Computed values

Q: What does r2SCAN+rVV10 give for hexagonal Rb₆CaTe₄ (space group P6₃mc)?
A: The volume of the unit cell (22 atoms) is 1011 Å³.

Q: What does r²SCAN give for Li2Zr9C6O6 (space group C2/m)?
A: The volume of the conventional unit cell (Z = 2) is 578.2 Å³ and the volume per atom is 12.57 Å³.

Task: estimate the r2SCAN+rVV10 result for orthorhombic Hg₃In₄Cl₄ (space group Amm2).
Answer: unit cell volume 613.4 Å³, number of atoms in the cell 22 and volume per atom 27.88 Å³

Task: estimate the PW91 result for cubic perovskite CsHgF3 (space group Pm-3m).
Answer: unit cell volume 100.3 Å³ and number of atoms in the cell 5